First-principles data

compound & space group & method & result \\
\hline
cubic ordered Zr0.5Ti0.5Zn2 & No. 216 & DFT (r2SCAN) & cell volume V (24 atoms) 376.6 Å³ \\
monoclinic TeSeO4 & No. 4 & r2SCAN+rVV10 & volume of the unit cell 169.0 Å³; number of atoms in the cell 12 \\
orthorhombic YAsSe & No. 62 & PET-OMAD-S+D3(BJ) (machine-learned potential) & cell volume V (12 atoms) 247.9 Å³ \\
cubic intermetallic Ti3Ag & No. 223 & r2SCAN+SOC & unit-cell volume 133.8 Å³; number of atoms in the cell 8 \\
monoclinic B3N3I2 & No. 5 & r2SCAN+rVV10 & conventional cell volume 289.9 Å³; number of formula units Z 2 \\
CdPb4Se5 & I4/mmm & DFT (PBEsol) & unit cell volume 546.9 Å³; number of atoms in the cell 20 \\
ZrTe & P-6m2 & vdW-DF-cx & cell volume 48.05 Å³; number of formula units Z 1 \\
tetragonal Dy2O3 (dysprosium oxide) & No. 137 & DFT (r2SCAN) & cell volume (40 atoms) 597.2 Å³ \\
orthorhombic Zr3CuAs (zirconium copper arsenide) & No. 63 & DFT (PBEsol) & unit cell volume (20 atoms) 395.1 Å³ \\
monoclinic Ni15VSi8O32 & No. 8 & r2SCAN+U & unit-cell volume (Z = 2) 1142 Å³ \\
rhombohedral SnGe9 (tin germanide) & No. 160 & hybrid DFT (HSE06) & unit-cell volume (hexagonal axes) 723.9 Å³; number of formula units Z 3 \\
trigonal K3TaCl2F6 & No. 164 & DFT (r2SCAN) & volume of the conventional unit cell 240.6 Å³; number of atoms in the cell 12 \\